Computed values

Within r2SCAN meta-GGA, orthorhombic PdGa3 [Cmcm, orthorhombic] is found to have a cell volume of 264.1 Å³, a number of atoms in the cell of 16 and a volume per atom of 16.51 Å³.
Within r2SCAN meta-GGA, monoclinic NaZn(CO3)(OH) [Pc, monoclinic] is found to have a cell volume of 167.5 Å³ and a number of formula units Z of 2.
Within r2SCAN+rVV10, PrBi [Fm-3m] is found to have a cell volume (Z = 4) of 277.9 Å³.
monoclinic In2Ga3As5 [C2, monoclinic] was studied in PET-MAD-S 1.6 (machine-learned potential), where its cell volume equals 499.0 Å³ and its number of formula units Z equals 2.